First-principles data

Calculations on Sn$_2$La$_6$N (Fm-3m) with r2SCAN yield a magnetic moment per formula unit of 0.00 μB.
With r2SCAN+U, we obtain for SnMnTeO$_6$ (P321) (remark: the magnetic order is undecided) a magnetic moment per formula unit of 1.67 μB.
With r2SCAN+rVV10, we obtain for CuPtY (Cmcm) a magnetic moment per formula unit of 0.00 μB.
Calculations on Sn$_2$Bi$_2$Se$_5$ (P-3m1) with HSE06+D3 yield a magnetic moment per formula unit of 0.00 μB.